DFT results

With r2SCAN meta-GGA, we obtain for tetragonal Li2S2 in P42/mnm an electric field gradient Vzz at Li of -0.019 ×10²¹ V/m², a (Vxx − Vyy)/Vzz at the Li site of 0.00, an abs(CQ) for Li of 0.019 MHz, a highest NQR transition frequency for Li of 0.009 MHz, an electric field gradient Vzz at S of 28.3 ×10²¹ V/m² and a (Vxx − Vyy)/Vzz at the S site of 0.02.